Formula	Space group	Method	Result
tetragonal Cs2CaBr2I2	I4/mmm	PET-OMat-S (machine-learned potential)	cell volume V 651.8 Å³; number of formula units Z 2; volume per atom 46.56 Å³
tetragonal Mg4Mn4SiGe3	I4mm	SevenNet-0 (machine-learned potential)	cell volume V 381.3 Å³; number of atoms in the cell 24
alpha-cristobalite germanium dioxide	P4_12_12	PET-OMat-S (machine-learned potential)	cell volume V (Z = 4) 188.9 Å³
triclinic Cm2(C2O4)3·6H2O	P-1	r2SCAN+rVV10	cell volume V 377.7 Å³; number of atoms in the cell 38
monoclinic Sb2SSe2	C2/m	PET-MAD-S 1.6+D3(BJ) (machine-learned potential)	cell volume V 259.6 Å³; number of formula units Z 2
L21 Cu2TiIn	-	r²SCAN	cell volume V (Z = 4) 238.1 Å³
tetragonal Rh3Al5	P4mm	r²SCAN	cell volume V 117.2 Å³; number of formula units Z 1
hexagonal Ge2MoN4	P6_3/mmc	r²SCAN	cell volume V (Z = 2) 160.4 Å³
In2SeS	Cm	PBE+D3(BJ)	cell volume V (8 atoms) 221.6 Å³; volume per atom 27.70 Å³
tetragonal GeSnSe2	P4/mmm	r²SCAN	cell volume V (4 atoms) 99.25 Å³; volume per atom 24.81 Å³
trigonal CdHgTe2	P3m1	r²SCAN	cell volume V 141.8 Å³; number of formula units Z 1; volume per atom 35.45 Å³
hexagonal ErHf	P-6m2	PET-OMat-S (machine-learned potential)	cell volume V (Z = 1) 51.57 Å³
monoclinic RbKLaYO4	P2/m	r²SCAN	cell volume V 142.7 Å³; number of formula units Z 1
tetragonal Mg2CuAlTe4	I-42m	HSE06	cell volume V 489.6 Å³; number of formula units Z 2
rhombohedral CoO(OH) (cobalt oxyhydroxide)	R3m	r²SCAN	cell volume V (hexagonal axes) 92.28 Å³; number of formula units Z 3; volume per atom 7.690 Å³
orthorhombic Cs2Li2TiSe4	C222	PBEsol	cell volume V (Z = 2) 530.2 Å³